Calculated properties

## Co2Nb2Ti3 (C2/m)
r²SCAN results
magnetization: 0.048 T
degree of spin polarisation at the Fermi energy: 7 %

## wurtzite BeO (P63mc), V on Be's site, in the growth that favours it most
r2SCAN with HSE06 band edges results
formation energy at the VBM for charge state +3: -5.20 eV
formation energy at the VBM for charge state +2: -4.12 eV
formation energy at the VBM for charge state 0: 3.54 eV
formation energy at the VBM for charge state -1: 11.08 eV
formation energy at the VBM for charge state -2: 20.05 eV

## Zr3N2 (R3m), neutral N-site vacancy (site 1 of 2), 35-atom host supercell
r²SCAN results
average outward movement of the atoms coordinating the defect site: 0.039 Å
largest displacement magnitude among host-lattice atoms: 0.103 Å

## KxNa1−xNbO3 (x = 0.5)–LaAlxSc1−xO3 (x = 0.75) heterointerface grown on LSAT(001)
a dielectric-dependent hybrid + spin-orbit coupling results
valence band offset ΔE_v (positive if lower in the second layer): 0.010 eV
calculated band gap E_g of the first layer: 3.191 eV
calculated band gap E_g of the second layer: 5.935 eV

## C4H4O2 (P21), at 2 GPa
rVV10 results
electron band mass: 1.65 m0

## PuSrTlCl6 (P-31c)
r2SCAN+rVV10 results
energy above the convex hull: 88 meV atom⁻¹
cohesive energy E_c: 4.06 eV atom⁻¹
calculated density: 4.15 g/cm³
ΔH_f (incl. SOC): -2.262 eV atom⁻¹

## MnNiTe2 (P21/c)
r2SCAN+rVV10 results
average QTAIM charge of Ni: -0.12 e
average QTAIM charge of Mn: 0.86 e
average QTAIM charge of Te: -0.37 e

## NiPt (Pmmn)
r²SCAN results
free-carrier plasma frequency: 6.55 eV
root-mean-square Fermi velocity: 4.44 ×10⁵ m/s
resistivity–mean free path product (ρλ): 6.39 ×10⁻¹⁶ Ω m²
smallest principal plasma frequency: 6.26 eV
maximum plasma frequency: 6.91 eV
best-axis ρλ: 6.06 ×10⁻¹⁶ Ω m²

## V5CuO12 (C2)
r2SCAN+U results
m* of holes at 3° from the a-axis: 15 m0
effective mass of holes in the b direction: 19 m0
hole effective mass at 3° from the c* axis: 40 m0

## CaSiTeO6 (P-31c)
r²SCAN results
enthalpy of formation: -2.3 eV atom⁻¹

## Cu2IrCoHf2Sc2 (P-4m2), (100) in-plane biaxial strain of +4.5%
r²SCAN results
unit-cell parameter c: 6.703 Å
calculated density: 9.987 g/cm³
nearest-neighbor distance averaged over all atoms: 2.720 Å
shortest Hf–X distance (X in the first shell): 2.684 Å
maximum first-shell Hf–neighbour separation r_max: 3.477 Å
strain along the (100) plane normal: -4.284 %

## Zr7P4 (C2/m)
PBEsol results
bulk resistivity at room temperature: 110 micro-ohm cm